Computed values

Crystal; Symmetry; Case; Functional; Result
rhombohedral Zr2WMn3; R-3m, No. 166; -; DFT (r2SCAN); "resistivity times mean free path along worst axis 19.3 ×10⁻¹⁶ Ω m²; spin polarisation of current 53 %"
monoclinic KTl2SeF; P21/m, No. 11; -; r2SCAN+rVV10 shifted to the HSE06 gap; "theoretical onset above band gap 0.60 eV; onset of direct absorption at 10 per μm 2.32 eV; direct absorption at 589 nm 0.00 per μm; efficiency of an ideal solar cell 0.5 μm thick by direct absorption 12.3 %"
tetragonal ThFeCH; P42/mmc, No. 131; -; DFT (r2SCAN); "density 9.52 g/cm³; energy above competing phases 61 meV/atom; cohesive energy 5.49 eV/atom; states at Fermi level 0.14 per eV per atom"
Ba5InAl5; P-6m2; -; rev-vdW-DF2; density of states within about 0.4 eV of the Fermi level 0.641 states/eV per atom
trigonal AgPuF6; P-31c, No. 163; -; r2SCAN+U; "energy above hull 96 meV/atom; density 5.30 g/cm³"
Tl2U3Se6; C2/m; -; r2SCAN+rVV10; states at Fermi level with spin-orbit coupling 0.35 per eV per atom
hexagonal CaTl2Bi2; P63/mmc, No. 194; -; hybrid DFT (HSE06); volume 36.4 Å³/atom
orthorhombic gadolinium tritelluride; Cmcm, No. 63; -; r2SCAN+rVV10; density 7.40 g/cm³
rhombohedral KYbS2 (10-11); R-3m, No. 166; terminated by a half-occupied layer of K, with S beneath; DFT (r2SCAN); surface energy 0.61 J/m2
Co2Ni2Ga; R-3m; -; DFT (r2SCAN); "field gradient Vzz (Co) -0.56 ×10²¹ V/m²; field gradient's asymmetry (Co) 0.00; quadrupole coupling size (Co) 5.64 MHz; highest NQR line (Co) 1.21 MHz; field gradient Vzz (Ni) -2.33 ×10²¹ V/m²; field gradient's asymmetry (Ni) 0.00"
Ca2Ni4Ge3As; P4mm; -; DFT (r2SCAN); "field gradient Vzz (As) 11.9 ×10²¹ V/m²; field gradient's asymmetry (As) 0.00; quadrupole coupling size (As) 89.6 MHz; highest NQR line (As) 44.8 MHz"
MoRh2Pt; Ama2; -; DFT (r2SCAN); states at the Fermi level 0.86 per eV per atom
monoclinic tin ditelluride; P21/m, No. 11; -; hybrid DFT (HSE06); theoretical band gap 0.00 eV
monoclinic C2H2N8O3Pb; C2/c, No. 15; free holes; HSE06 with spin–orbit coupling; "Seebeck coefficient at 300 K (doping 1e+18 per cm³) 729 μV/K; Seebeck coefficient at 300 K (doping 1e+19 per cm³) 531 μV/K; Seebeck coefficient at 300 K (doping 1e+20 per cm³) 332 μV/K; Seebeck coefficient at 300 K (doping 1e+21 per cm³) 130 μV/K"
monoclinic K4HClBr2; P2/m, No. 10; under biaxial strain of +0.75% in the (001) plane; DFT (r2SCAN); "lattice constant a 7.824 Å; lattice constant b 4.518 Å; lattice constant c 7.748 Å; density 2.269 g/cm³; mean distance to the nearest neighbour 3.120 Å; shortest distance from Cl to its first shell of neighbours 3.136 Å"
Li3AgTh2Te6; C2/m; -; r2SCAN+rVV10; "mean Bader charge (Li) 0.90 e; mean Bader charge (Ag) 0.30 e; mean Bader charge (Th) 2.05 e; mean Bader charge (Te) -1.18 e"